First-principles data

| Crystal | Symmetry | Functional | Remark | Result |
|---|---|---|---|---|
| L12 VRh3 | - | PBEsol | - | cell volume 53.38 Å³; number of formula units Z 1; volume per atom 13.34 Å³ |
| Zr3Co4Ge2Si2 | Immm, #71 | MACE-MPA-0 (machine-learned potential) | - | cell volume 323.5 Å³; number of formula units Z 2; volume per atom 14.71 Å³ |
| Ta3Mo4 | R-3m | EAM (force field) | - | unit cell volume (hexagonal axes, 21 atoms) 347.7 Å³ |
| Ba2MnSe3 | Cmcm | r²SCAN+rVV10 | - | unit-cell volume 772.1 Å³; number of formula units Z 4; volume per atom 32.17 Å³ |
| LaLuO2 | R-3m, #166 | r²SCAN | - | cell volume V (hexagonal axes) 180.6 Å³; number of formula units Z 3; volume per atom 15.05 Å³ |
| V5Ru4Co | P4/mmm, #123 | PET-OMat-S (machine-learned potential) | - | volume of the conventional unit cell 133.1 Å³; number of formula units Z 1 |
| Y2ZnAl | Immm | r²SCAN | - | cell volume 185.2 Å³; number of formula units Z 2 |
| Mn8CoNiPt6 | Cmmm, #65 | r²SCAN | - | unit cell volume 448.6 Å³; number of atoms in the cell 32; volume per atom 14.02 Å³ |
| SrSbS4 | P-1, #2 | PBEsol | - | conventional cell volume (Z = 2) 296.6 Å³; volume per atom 24.72 Å³ |
| Sc6Zr3SO2 | C2/m, #12 | PET-OMAD-S (machine-learned potential) | - | unit-cell volume (Z = 2) 438.2 Å³ |
| Bi3InSe6 | Cmc21 | PBEsol | - | cell volume V (Z = 4) 1128 Å³; volume per atom 28.20 Å³ |
| Sn2S2TeSe | Pmc21, #26 | r²SCAN+D3(BJ) | - | volume of the unit cell 317.9 Å³; number of formula units Z 2; volume per atom 26.50 Å³ |
| Sr2CuSO2 | Immm | PBEsol | - | unit cell volume (Z = 2) 211.0 Å³ |
| costibite cobalt antimony sulfide | Pmn21, #31 | PBEsol | - | cell volume V 98.62 Å³; number of atoms in the cell 6 |
| W2Mo2SSe7 | P3m1, #156 | GFN1-xTB (tight binding) | doubtful: it relaxed to a cell whose proportions differ from the given one's by over 8% | volume of the conventional unit cell 228.2 Å³; number of formula units Z 1 |
| β-silicon nitride | - | r²SCAN | - | unit cell volume 145.6 Å³; number of atoms in the cell 14 |
| K2TeBr4I2 | C2/m, #12 | MACE-MPA-0 (machine-learned potential) | - | unit cell volume 744.9 Å³; number of formula units Z 2 |
| CeNi3B2 | P6/mmm, #191 | PBEsol | - | cell volume V 66.53 Å³; number of formula units Z 1 |
| Nb3Pd | Pm-3n | r²SCAN | - | unit cell volume (Z = 2) 138.4 Å³ |
| hafnium monosilicide | Cmmm, #65 | optB88-vdW | - | volume of the conventional unit cell 71.42 Å³; number of atoms in the cell 4 |
| HfNb2WP4 | Pmm2 | HSE06 | - | unit cell volume 126.2 Å³; number of formula units Z 1 |
| thortveitite-type indium germanate | - | revPBE+D3(BJ) | - | cell volume 293.2 Å³; number of atoms in the cell 22 |
| PbYbCuSe3 | Cmcm, #63 | r²SCAN | - | unit cell volume (Z = 4) 579.4 Å³ |
| Na2CuAsTe4 | I-42m, #121 | HISS | - | conventional cell volume 536.1 Å³; number of formula units Z 2 |